DFT results

Task: estimate the r2SCAN result for Zn2VN3 (Cmc21).
Answer: cell volume V 275.0 Å³ and number of formula units Z 4

Task: estimate the rev-vdW-DF2 result for KInSe2 (I-4m2, #119).
Answer: cell volume (Z = 2) 235.5 Å³

Q: What does r2SCAN give for Nb2W2CN3 (Pm, #6)?
A: The conventional cell volume (Z = 1) is 84.62 Å³.

Task: estimate the r2SCAN result for Cs2NaYCl6 (Fm-3m).
Answer: unit cell volume 1236 Å³, number of atoms in the cell 40 and volume per atom 30.90 Å³

Task: estimate the SCAN result for IrPt (R-3m, #166).
Answer: volume of the unit cell (hexagonal axes, Z = 3) 85.08 Å³

Q: What does r²SCAN+rVV10 give for Ca2Ga2S5 (P-3m1, #164)?
A: The volume of the conventional unit cell (9 atoms) is 202.3 Å³.

Q: What does PBEsol give for Hg3BeS4 (R3m, #160)?
A: The unit cell volume (hexagonal axes, Z = 3) is 539.3 Å³.

Task: estimate the CHGNet 0.3.0 (machine-learned potential) result for HfZr3O8 (C2/m, #12).
Answer: conventional cell volume 316.3 Å³ and number of formula units Z 2

Q: What does PBE give for Nb3Co3GeSi2 (P-62m, #189)?
A: The volume of the conventional unit cell (9 atoms) is 124.6 Å³ and the volume per atom is 13.85 Å³.

Task: estimate the r2SCAN result for Ru2Co3Ag (P4/mmm, #123).
Answer: conventional cell volume (6 atoms) 78.37 Å³

Q: What does rVV10 give for NiGa2S4 (C2/m)?
A: The conventional cell volume is 281.7 Å³ and the number of atoms in the cell is 14.

Task: estimate the PET-OMat-S (machine-learned potential) result for InB5PSb5 (P3m1).
Answer: unit cell volume (12 atoms) 237.6 Å³

Q: What does r2SCAN give for AgPdO2 (Pmmm)?
A: The volume of the unit cell (4 atoms) is 54.52 Å³.

Task: estimate the r2SCAN result for DyHoTm2N4 (P2/m).
Answer: conventional cell volume (Z = 1) 112.5 Å³

Q: What does PBEsol give for PtCuPS2 (Cmc21)?
A: The cell volume (Z = 4) is 325.0 Å³ and the volume per atom is 16.25 Å³.

Q: What does r2SCAN give for RuIrInSn3 (Pmm2, #25)?
A: The conventional cell volume (6 atoms) is 127.7 Å³.

Q: What does optB88-vdW give for NbW2Al (Fm-3m, #225)?
A: The conventional cell volume is 262.0 Å³ and the number of atoms in the cell is 16.

Task: estimate the r²SCAN+rVV10 result for Ca3LaBi3 (R3c, #161).
Answer: cell volume (hexagonal axes, 42 atoms) 1367 Å³

Task: estimate the PET-MAD-S 1.6 (machine-learned potential) result for Ag7In3 (P3m1).
Answer: unit cell volume 195.7 Å³ and number of formula units Z 1

Task: estimate the PBEsol result for Y6Sn3N2 (I4/mmm, #139).
Answer: cell volume (Z = 2) 529.4 Å³

Q: What does LDA give for PbSbO2Br (Cmcm, #63)?
A: The volume of the unit cell (Z = 4) is 376.0 Å³.

Task: estimate the r²SCAN+rVV10 result for Hf3GeO8 (I-42m, #121).
Answer: volume of the unit cell (Z = 2) 257.3 Å³ and volume per atom 10.72 Å³

Task: estimate the r²SCAN+D3(BJ) result for Sc2SiGeSe6 (R3, #146).
Answer: volume of the conventional unit cell (hexagonal axes) 734.3 Å³, number of formula units Z 3 and volume per atom 24.48 Å³

Task: estimate the MACE-MPA-0 (machine-learned potential) result for Ca2In2O5 (Ima2).
Answer: cell volume V (Z = 4) 529.6 Å³